Computed values

## Ba3Si2B6O16 (P-1), (010) surface, ending in Ba over O, from the bulk band edges
r²SCAN results
surface ionization potential: 5.19 eV

## Ba3Pt4Ge4 (Immm)
r²SCAN results
imaginary dielectric function ε$_2$ (interband only) at 3 eV: 7.3
imaginary dielectric function ε$_2$ (interband only) at 5 eV: 6.9

## AgIn$_3$P$_2$Se$_2$ (P$\bar{4}$m2, no. 115), Sn at the In position (SnIn), 1d site at (0, 0, 0.5)
r2SCAN+rVV10 with HSE06 band edges results
(+/0) thermodynamic transition level above the valence band edge: 0.93 eV
(+/0) thermodynamic transition level below the conduction band edge: 0.01 eV

## CaMg4Sn5 (P4/mmm)
r²SCAN results
reflectance at a wavelength of 450 nm: 59 %
reflectance at a wavelength of 550 nm: 69 %
reflectance at a wavelength of 633 nm: 87 %
reflectance at a wavelength of 650 nm: 88 %

## Mn$_3$Sn(PO$_4$)$_4$ (Pm, no. 6)
r2SCAN+U results
E above hull: 30 meV/atom
crystal density: 3.84 g cm⁻³
DFT+SOC formation energy: -2.313 eV atom⁻¹

## Sc$_4$ZrP$_5$ (Immm, no. 71)
r²SCAN results
unscreened plasma frequency: 3.48 eV
RMS Fermi velocity: 6.79 ×10⁵ m/s
ρ$_{0λ}$ product: 28.5 ×10⁻¹⁶ Ω m²
smallest intraband plasma frequency: 2.79 eV
max. plasma freq.: 3.86 eV
ρ$_{0λ}$ along the best axis: 24.2 ×10⁻¹⁶ Ω m²

## Ni3Pt (P63/mmc)
GGA-PBEsol results
atomic volume: 11.7 Å^3/atom

## Ga$_3$HfBr$_7$ (Cm, no. 8)
r2SCAN+rVV10 results
energy offset between the first and second valence bands: 0.39 eV

## NiRhGe2 (Pmn21)
r²SCAN results
atomic volume: 14.3 Å^3/atom

## Ba3Fe3NbSi2O14 (P321)
HSE06 results
high-frequency dielectric constant ε$_∞$: 3.61
optical index n: 1.90
birefringence magnitude: 0.091
normal-incidence reflectivity from ε$_∞$: 0.096
high-frequency polarizability α$_∞$: 37.1 Å³ per formula unit

## KTaO$_3$ (Pm$\bar{3}$m, no. 221)
r2SCAN+rVV10 results
magnetic moment per atom: 0.00 μB/atom

## KAg$_2$TaSe$_4$ (Ama2, no. 40)
r2SCAN+rVV10 results
heat of formation: -0.73 eV atom⁻¹

## Mo$_2$WPt$_6$Cu$_3$ (Cmmm, no. 65), under biaxial strain of +2% in the (001) plane
rev-vdW-DF2 results
electronic DOS in a window of about ±0.4 eV centered on the Fermi energy: 0.565 states/eV per atom

## BaMg$_5$Sb$_4$ (P$\bar{3}$m1, no. 164)
r2SCAN+rVV10 results
Bader volume averaged over Ba sites: 29.1 Å³
Bader volume averaged over Mg sites: 7.7 Å³
Bader volume averaged over Sb sites: 55.5 Å³

## Mg$_3$Rh$_2$PtZn$_3$ (P$\bar{6}$2m, no. 189)
r²SCAN results
Bader volume averaged over Mg sites: 5.5 Å³
Bader volume averaged over Rh sites: 22.5 Å³
Bader volume averaged over Pt sites: 28.0 Å³
Bader volume averaged over Zn sites: 15.8 Å³

## WMoO$_3$ (01$\bar{1}$2) (R3c, no. 161)
r2SCAN+U results
surface energy per unit area: 1.57 J m⁻²

## LaYO$_3$ (R$\bar{3}$, no. 148)
HSE06 results
computed band gap: 4.78 eV

## Ni2Cu3 (R-3m)
r²SCAN results
unscreened plasma frequency: 6.24 eV
RMS Fermi velocity: 5.57 ×10⁵ m/s
ρ$_{0λ}$ product: 7.51 ×10⁻¹⁶ Ω m²
smallest intraband plasma frequency: 5.72 eV
max. plasma freq.: 6.48 eV
ρ$_{0λ}$ along the best axis: 6.71 ×10⁻¹⁶ Ω m²

## h-BN (P63/mmc), at 4 GPa
rev-vdW-DF2 results
minimum optical phonon frequency ω$_{min}$ at the Γ point (imaginary modes negative): 71.44 cm⁻¹
average κ$_L$ at room temperature: 295.9 W/(m·K)
κ$_{ph}$(300 K) perpendicular to the c axis: 433.8 W/(m·K)
average lattice thermal conductivity of the isotopically pure crystal at room temperature: 352.6 W/(m·K)
experiment: BN (hexagonal, P63/mmc) at ambient pressure: thermal conductivity = 0.19 W/(cm K) (ceramic, 323 K, hot-pressed, parallel to pressing direction), thermal conductivity = 390 W/(m K) (in the basal plane, 298 K, bulk)

## C$_6$O$_3$N$_6$ (101) (P2$_1$, no. 4)
r2SCAN+rVV10 results
surface energy per unit area: 0.20 J m⁻²

## YScCu2As4 (P4mm)
r²SCAN results
unscreened intraband plasma energy: 5.14 eV
minimum unscreened ħω_p over polarizations: 1.42 eV
lowest plasmon energy: 17.19 eV
solar absorptance of an opaque sample: 44 %
visible light transmission (VLT) through a 10 nm film: 29 %
hyperbolic spectral bandwidth Δ(ħω): 0.72 eV

## Sc$_{0.75}$Zr$_{2.25}$Fe$_2$Si$_3$ (Cmcm, no. 63), random substitutional alloy
r²SCAN results
heat of formation: -0.72 eV atom⁻¹

## AgPbSb (F$\bar{4}$3m, no. 216)
PET-OMAD-S (machine-learned potential) results
heat of formation: 0.06 eV atom⁻¹

## Nb11Ru (Immm)
r²SCAN results
ρλ along the worst axis: 8.37 ×10⁻¹⁶ Ω m²

## Pu$_2$Pt$_4$GaSi$_3$ (P$\bar{4}$m2, no. 115)
r²SCAN results
ρλ along the worst axis: 41.5 ×10⁻¹⁶ Ω m²

## LiGaGe-type LiZnSb
r²SCAN results
magnitude of C$_Q$(Zn): 2.40 MHz
highest Zn NQR frequency: 0.720 MHz
electric field gradient (EFG) V$_{zz}$ at antimony nuclei: 2.51 ×10²¹ V/m²
η$_Q$(Sb): 0.00
magnitude of C$_Q$(Sb): 32.9 MHz
highest Sb NQR frequency: 9.88 MHz

## BaW2O6 (C2/m), (111) surface
r²SCAN results
surface energy per unit area: 0.63 J m⁻²

## BaZrN2O8 (P-3m1)
SevenNet-l3i5 (machine-learned potential) results
minimum optical phonon frequency ω$_{min}$ at the Γ point (imaginary modes negative): -120.2 cm⁻¹

## Al$_2$TiO$_5$ (Cmc2$_1$, no. 36)
r²SCAN results
Raman shift Δν̃ of the most intense peak: 847 cm⁻¹
percentage of the total Raman spectral area in the strongest line: 12
differential Raman cross section per unit volume of the strongest line: 130 ×10⁻⁹ per cm per sr
total Raman scattering efficiency S: 1100 ×10⁻⁹ per cm per sr
average electronic contribution to the dielectric constant: 3.85

## Sc$_3$MnAl$_3$Ge$_2$ (P$\bar{6}$2m, no. 189)
r²SCAN results
ρλ along the worst axis: 37.3 ×10⁻¹⁶ Ω m²

## TiV4Mo3 (P4/mmm)
r²SCAN results
abs. cross section per particle volume (small sphere in water, 400–700 nm): 10 μm²/μm³
abs. cross section per particle volume (small sphere in water, 700–1350 nm): 4.4 μm²/μm³

## Sc$_2$CH$_2$ (P$\bar{3}$m1, no. 164)
r²SCAN results
unscreened intraband plasma energy: 2.04 eV
minimum unscreened ħω_p over polarizations: 1.92 eV
lowest plasmon energy: 0.64 eV
interband absorption edge: 1.23 eV
spectral width of the transmission window above the plasmon: 0.59 eV
solar absorptance of an opaque sample: 66 %